| Compound | Theory | Remark | Formation energy [eV/atom] |
|---|---|---|---|
| silicon yttrium aluminum scandium oxide glass (Si₀.₄₅Y₀.₃₉Al₀.₀₈Sc₀.₀₈O₁.₇₂₅) | DFT-r2SCAN | a learned potential made the glass | -3.350 |
| silicon yttrium oxide glass (Si₀.₆₆Y₀.₃₄O₁.₈₃) | DFT-r2SCAN | a learned potential made the glass | -3.203 |
| Te-Si-Se-Ga glass (14 at.% Si, 8.9 at.% Se and 5 at.% Ga, balance Te) | r²SCAN+D3 | a learned potential made the glass | -0.031 |
| Si₃₂.₁Mg₅.₇O₄₇.₃N₁₄.₉ glass | DFT-r2SCAN | a learned potential made the glass | -2.398 |